DFT results

- RuRhZnGe [#216]: r2SCAN R(450 nm) 50 %, R(550 nm) 50 %, R(633 nm) 44 %, R(650 nm) 43 %
- Sr2InBiAs [#11]: r²SCAN+rVV10 R(450 nm) 35 %, R(550 nm) 39 %, R(633 nm) 47 %, R(650 nm) 48 %
- CuHfZrS4 [#74]: r2SCAN R(450 nm) 30 %, R(550 nm) 37 %, R(633 nm) 37 %, R(650 nm) 36 %
- C2H12FeN10O6 [#2]: r²SCAN+rVV10 R(450 nm) 17 %, R(550 nm) 11 %, R(633 nm) 9 %, R(650 nm) 9 %
- Ti3IrGa2 [#15]: r2SCAN R(450 nm) 51 %, R(550 nm) 54 %, R(633 nm) 55 %, R(650 nm) 55 %
- Ni5SnAs [P4/mmm]: r2SCAN R(450 nm) 44 %, R(550 nm) 57 %, R(633 nm) 61 %, R(650 nm) 61 %
- PdSnSe [#198]: r2SCAN R(450 nm) 49 %, R(550 nm) 48 %, R(633 nm) 51 %, R(650 nm) 50 %
- Ir2Cu3Zn3 [#47]: r2SCAN R(450 nm) 49 %, R(550 nm) 54 %, R(633 nm) 56 %, R(650 nm) 56 %
- MgZr2Pt9 [#123]: r2SCAN R(450 nm) 63 %, R(550 nm) 59 %, R(633 nm) 60 %, R(650 nm) 60 %
- Cu2ZnSi [#160]: r2SCAN R(450 nm) 61 %, R(550 nm) 72 %, R(633 nm) 75 %, R(650 nm) 74 %
- NbVZn4 [#216]: r2SCAN R(450 nm) 56 %, R(550 nm) 55 %, R(633 nm) 57 %, R(650 nm) 57 %
- Mg7Zr2 [#162]: r2SCAN R(450 nm) 73 %, R(550 nm) 67 %, R(633 nm) 68 %, R(650 nm) 68 %
- La2Pt4GaSb3 [#115]: r2SCAN R(450 nm) 43 %, R(550 nm) 45 %, R(633 nm) 48 %, R(650 nm) 48 %
- La4CO3 [#13]: r2SCAN R(450 nm) 14 %, R(550 nm) 23 %, R(633 nm) 25 %, R(650 nm) 25 %
- BaAu2In [#62]: r2SCAN R(450 nm) 45 %, R(550 nm) 51 %, R(633 nm) 56 %, R(650 nm) 56 %
- ErGa2 [#191]: r2SCAN R(450 nm) 43 %, R(550 nm) 48 %, R(633 nm) 53 %, R(650 nm) 54 %
- Sr2Cu5Au12 [#166]: r2SCAN R(450 nm) 48 %, R(550 nm) 59 %, R(633 nm) 71 %, R(650 nm) 74 %
- Ti2Fe2Ni2GaAl [P-4m2]: r2SCAN R(450 nm) 49 %, R(550 nm) 50 %, R(633 nm) 49 %, R(650 nm) 50 %
- ScCoAl3 [#62]: r2SCAN R(450 nm) 50 %, R(550 nm) 47 %, R(633 nm) 43 %, R(650 nm) 43 %
- KMo3Te3 [#176]: r²SCAN+rVV10 R(450 nm) 43 %, R(550 nm) 40 %, R(633 nm) 38 %, R(650 nm) 38 %
- La2Pt4InSn [#164]: r2SCAN R(450 nm) 42 %, R(550 nm) 39 %, R(633 nm) 53 %, R(650 nm) 56 %
- YIr2Al2 [#139]: r2SCAN R(450 nm) 54 %, R(550 nm) 57 %, R(633 nm) 57 %, R(650 nm) 58 %
- AgIrTe4 [#10]: r²SCAN+rVV10 R(450 nm) 47 %, R(550 nm) 50 %, R(633 nm) 53 %, R(650 nm) 54 %
- Zr3Ta2Ge3 [#193]: r2SCAN R(450 nm) 49 %, R(550 nm) 53 %, R(633 nm) 55 %, R(650 nm) 55 %
- Mn2NbAl [#123]: r2SCAN R(450 nm) 51 %, R(550 nm) 48 %, R(633 nm) 49 %, R(650 nm) 50 %
- Ba2HfTaS6 [#166]: r2SCAN R(450 nm) 31 %, R(550 nm) 32 %, R(633 nm) 28 %, R(650 nm) 27 %
- NiAuSi2 [#164]: r2SCAN R(450 nm) 45 %, R(550 nm) 56 %, R(633 nm) 62 %, R(650 nm) 62 %